Computed values

## I4 K1 La1 [P4/mmm]
BEEF-vdW results
orientationally averaged effective hole mass (harmonic average): 0.759 m_0
shear modulus (VRH average): 6.96 GPa
polycrystalline Young's modulus (Hill): 18.50 GPa
elastic stiffness c11: 33.58 GPa
elastic stiffness c12: 23.59 GPa

## Nb1 O8 Si2 Y1 [I-4]
SCAN+rVV10 results
orientationally averaged effective hole mass (harmonic average): 1.580 m_0

## ScInS2 [P63/mmc], +0.5% biaxial strain in the (10-10) plane
r2SCAN+rVV10+SOC results
orientationally averaged effective hole mass (harmonic average): 0.291 m_0
energy difference ΔE with respect to the unstrained lattice: 0.406 meV atom⁻¹
average in-plane normal stress (+ tensile, − compressive): 0.583 GPa

## As1 O6 Sr1 V1 [P312]
DFT (r2SCAN) results
remark: doubtful
orientationally averaged effective hole mass (harmonic average): 6.564 m_0

## AuAlSe2 [R-3m]
DFT (PBEsol) results
orientationally averaged effective hole mass (harmonic average): 0.487 m_0
shear modulus (VRH average): 20.56 GPa
polycrystalline Young's modulus (Hill): 56.00 GPa
elastic stiffness c11: 86.75 GPa
elastic stiffness c12: 30.96 GPa

## As3 Bi1 Si1 Sn1 Zn2 [P1]
DFT (r2SCAN) results
orientationally averaged effective hole mass (harmonic average): 0.172 m_0

## C$_5$H$_8$F$_4$N$_2$O [C2/c], (001) biaxial strain, ε = -0.75%
rVV10 results
remark: doubtful
orientationally averaged effective hole mass (harmonic average): 8.606 m_0

## Na2Nb2Se3Te [P3m1]
DFT (PBEsol) results
orientationally averaged effective hole mass (harmonic average): 0.768 m_0
shear modulus (VRH average): 39.28 GPa
polycrystalline Young's modulus (Hill): 97.52 GPa
elastic stiffness c11: 128.2 GPa
elastic stiffness c12: 35.61 GPa

## C$_{34}$H$_{16}$ [P2$_1$/c], (001) biaxial strain, ε = -0.75%
rVV10 results
orientationally averaged effective hole mass (harmonic average): 2.440 m_0
energy difference ΔE with respect to the unstrained lattice: 0.058 meV atom⁻¹
average in-plane normal stress (+ tensile, − compressive): -0.140 GPa

## Ca1 O6 Pt1 W1 [P312]
vdW-DF-C09 results
orientationally averaged effective hole mass (harmonic average): 1.955 m_0

## Ge1 In1 S3 [C2/m]
SOGGA results
remark: doubtful
orientationally averaged effective hole mass (harmonic average): 0.787 m_0

## As1 Rh1 Ti1 [F-43m]
DFT (LDA) results
orientationally averaged effective hole mass (harmonic average): 0.594 m_0
shear modulus (VRH average): 60.81 GPa
polycrystalline Young's modulus (Hill): 164.3 GPa
elastic stiffness c11: 240.0 GPa
elastic stiffness c12: 155.5 GPa

## Bi3Sb3S2Te7 [P1], sheet, 2 layers
rVV10 results
remark: doubtful: two programs disagree under rVV10
orientationally averaged effective hole mass (harmonic average): 0.527 m_0

## ordered PbMgS$_{0.5}$Se$_{1.5}$ [P4mm], pressure: 1.5 GPa
mTASK results
orientationally averaged effective hole mass (harmonic average): 0.266 m_0

## Ca2P2O7 [C2/m]
optB88-vdW results
orientationally averaged effective hole mass (harmonic average): 2.496 m_0

## Ag2 Au1 Rb1 Se2 [C2/m]
r2SCAN+D3(BJ)-ATM results
orientationally averaged effective hole mass (harmonic average): 0.501 m_0

## Ir1 Mn3 Rh2 Sn3 Ti3 [Imm2]
TM results
remark: doubtful: the cell isn't fully relaxed
orientationally averaged effective hole mass (harmonic average): 0.319 m_0
E$_{mix}$ (ref. TiMnRhSn and TiMnIrSn, both F-43m): -0.566 meV atom⁻¹

## C6 N6 Na2 Pt1 [P-31m], (0001) biaxial strain, ε = +1.5%
SCAN results
remark: doubtful
orientationally averaged effective hole mass (harmonic average): 3.861 m_0

## CuAl3As2Se2 [P-4m2]
DFT (PBEsol) results
orientationally averaged effective hole mass (harmonic average): 0.348 m_0
shear modulus (VRH average): 33.46 GPa
polycrystalline Young's modulus (Hill): 87.01 GPa
elastic stiffness c11: 128.1 GPa
elastic stiffness c12: 34.02 GPa

## ordered CaS$_{0.8}$Se$_{0.2}$ [I4/mmm]
DFT (PBEsol) results
orientationally averaged effective hole mass (harmonic average): 0.456 m_0

## MgCdS2 [P3m1], -1% biaxial strain in the (10-10) plane
GLLB-SC results
orientationally averaged effective hole mass (harmonic average): 0.691 m_0

## Li$_2$H$_8$AsPC$_2$O$_6$ [P2$_1$]
DFT (PBEsol) results
orientationally averaged effective hole mass (harmonic average): 4.936 m_0

## Al5As2Sb3 [R3m]
SOGGA results
orientationally averaged effective hole mass (harmonic average): 0.212 m_0

## TlHCl [I4/mmm]
DFT (LDA) results
remark: doubtful
orientationally averaged effective hole mass (harmonic average): 0.774 m_0